Calculated properties

CrF2 (P42/mnm) was studied in harmonic phonons (r2SCAN+U, with PBEsol+U's Born charges), where its high-to-low edge ratio of the lowest vibrational band gap in r2SCAN with a Hubbard U correction (1 if no gap exists) equals 1.18, its E_ZPE (r²SCAN+U) equals 48.5 meV per atom, its r2SCAN+U vibrational entropy S_vib at 298 K equals 78.0 J/(mol K) and its phonon heat capacity at 298 K in the harmonic approximation (r2SCAN+U) equals 63.9 J/(mol K). In experiments on CrF2 (P21/c), the heat capacity is 64.8 J/(mol K). In experiments on CrF2 (monoclinic, P21/c), the standard entropy is 84 J/(mol K).

GaNiV6 (Pm-3) (with the lattice vectors of Mo6NiGa) was studied in PBEsol+DMFT, where its Sommerfeld constant equals 77.872 mJ/(mol K²).

Within DFT-r2SCAN, Sc4ZnIn3 (P4/mmm) is found to have an E_hull of 10 meV per atom, a cohesive energy of the solid of 3.61 eV per atom, a total density of states (TDOS) at EF of 0.45 per eV per atom, a Sommerfeld constant without mass enhancement of 8.48 mJ/(mol K²) and a D_calc of 5.73 g/cm3.

Al8Au4YSi (I4/mmm) was studied in DFT-r2SCAN, where its E_hull equals 0.0 meV per atom, its cohesive energy of the solid equals 4.22 eV per atom, its total density of states (TDOS) at EF equals 0.25 per eV per atom, its Sommerfeld constant without mass enhancement equals 8.4 mJ/(mol K²), its D_calc equals 7.27 g/cm3 and its SOC-corrected formation energy equals -0.600 eV per atom.

A thin (010)-oriented layer of Zn5Co6Hf (thickness ≈ 12 Å, indexed as {110} in the underlying cubic cell, Li substituted for the outermost Zn) was studied in PBEsol+DMFT, where its Sommerfeld constant equals 117.90 mJ/(mol K²).

Mn2TbGe2 (I4/mmm) was studied in DFT-r2SCAN, where its E_hull equals 0.0 meV per atom, its total density of states (TDOS) at EF equals 0.49 per eV per atom, its Sommerfeld constant without mass enhancement equals 5.75 mJ/(mol K²), its D_calc equals 7.59 g/cm3 and its net non-4f magnetic moment equals 0.00 μB per formula unit.

Sn3In2Ba (C2/m) was studied in DFT-r2SCAN, where its E_hull equals 89 meV per atom, its cohesive energy of the solid equals 3.07 eV per atom, its total density of states (TDOS) at EF equals 0.41 per eV per atom, its Sommerfeld constant without mass enhancement equals 5.82 mJ/(mol K²), its D_calc equals 6.59 g/cm3 and its SOC-corrected formation energy equals -0.299 eV per atom.

Within DFT-r2SCAN, Zn5Sr (P6/mmm) is found to have a heat capacity Cv at 50 K of 63.6 J/(mol K), a heat capacity Cv at 100 K of 115.2 J/(mol K), a heat capacity Cv at 200 K of 139.8 J/(mol K), a heat capacity Cv at 298 K of 145.2 J/(mol K), a heat capacity Cv at 600 K of 148.2 J/(mol K) and a heat capacity Cv at 1000 K of 149.4 J/(mol K).

CuNi3La2As4 (P-4m2) was studied in DFT-r2SCAN, where its cohesive energy of the solid equals 4.62 eV per atom, its total density of states (TDOS) at EF equals 0.33 per eV per atom, its Sommerfeld constant without mass enhancement equals 7.8 mJ/(mol K²) and its D_calc equals 7.85 g/cm3.

Mg2GaPN4 (Pc) was studied in a learned potential, harmonic, on a structure that the potential relaxed and DFT didn't, where its upper edge divided by lower edge of the lowest-frequency gap in the phonon spectrum computed with a machine-learning force field (1 without a gap) equals 1.02, its EZP (ML potential) equals 92.9 meV per atom and its harmonic lattice entropy at 298 K from ML force field phonons equals 100.8 J/(mol K).

Within r2SCAN, harmonic, at constant volume, Zr3Ge (P42/n) is found to have a CV(298 K) from r2SCAN harmonic phonons of 94.8 J/(mol K).

Cu5Sn4 with Al on 1 of 12 Sn sites was studied in DFT-r2SCAN, where its volume change relative to the constituent elements equals -5.65 %, its formation energy (E_form) equals -0.0411 eV/atom and its ΔE vs. competing phases equals 0.0310 eV/atom.